Simulation summary

crystal	symmetry	method	result
AsP7S12	P1	r²SCAN+D3(BJ)-ATM	cell volume 460.1 Å³; number of atoms in the cell 20
La4O5Te	I-4m2	r2SCAN meta-GGA	cell volume (20 atoms) 410.4 Å³
Sc6CSb	R-3	DFT (PBEsol)	cell volume (hexagonal axes, Z = 3) 492.6 Å³
Pb5ZnSe3Te3	P3m1	GFN1-xTB (tight binding)	cell volume (Z = 1) 328.0 Å³; volume per atom 27.33 Å³
Ca5Bi3	P63/mcm	DFT (PBEsol)	cell volume 503.9 Å³; number of atoms in the cell 16
Hf4Mo2BN	P-3m1	MACE-MPA-0 (machine-learned potential)	cell volume 128.6 Å³; number of formula units Z 1
YHf3Ru4	R-3m	r2SCAN meta-GGA	cell volume (hexagonal axes, Z = 3) 419.3 Å³; volume per atom 17.47 Å³
In2AlAs2Sb	P-3m1	HSE06 hybrid DFT	cell volume (6 atoms) 137.3 Å³
Ga4AlIn3Sb8	R3m	DFT-LDA	cell volume (hexagonal axes) 1437 Å³; number of atoms in the cell 48
Hg3PO4Br	P213	DFT (PBEsol)	cell volume (Z = 4) 593.6 Å³; volume per atom 16.49 Å³
Mg3TaPd4	P4/mmm	MACE-MPA-0 (machine-learned potential)	cell volume (8 atoms) 129.7 Å³
cubic strontium zirconium trioxide	Pm-3m	DFT (PBE)	cell volume 72.47 Å³; number of formula units Z 1; volume per atom 14.49 Å³
Mo3Pt	P2/m	HSE12s	cell volume 60.82 Å³; number of formula units Z 1
AlSn	C2/m	PBE+D3(BJ)	cell volume 177.8 Å³; number of atoms in the cell 8; volume per atom 22.23 Å³
LuSi	P21/m	r2SCAN meta-GGA	cell volume (Z = 2) 79.33 Å³
LHO (La2Hf2O7)	C2/m	SCAN+rVV10	cell volume (Z = 2) 388.4 Å³